Calculated properties

We ran HSE on Hg$_3$STe$_2$ (Cm, no. 8) and found that its theoretical gap between the highest occupied and lowest unoccupied levels is 0.083 eV.
When Rb$_3$Tm$_2$SbTe$_6$ (C2/m, no. 12) is calculated with r2SCAN+rVV10 shifted to the HSE06 gap (remark: 4f levels left out), the theoretical E$_{onset}$ − E$_g$ is 0.12 eV, the direct absorption onset at α = 10 μm⁻¹ is 2.62 eV, the absorption coefficient at 589 nm from direct transitions is 0.00 per μm and the η$_{max}$ of an ideal 0.5 μm thick solar cell (direct transitions only) is 9.7 %.
When AuTa3O8 (Ibam) is calculated with HSE, the theoretical minimum direct band gap is 3.00 eV.
When Y$_8$Sn$_5$Bi (I$\bar{4}$, no. 82) is calculated with r²SCAN, the distance between the nearest yttrium and tin atoms is 3.07 Å and the distance between the nearest yttrium and bismuth atoms is 3.14 Å.